Task: estimate the DFT (PBE) result for Pd₃La₃TlGa₂ in P6̄.
Answer: unit-cell volume 210.9 Å³ and number of atoms in the cell 9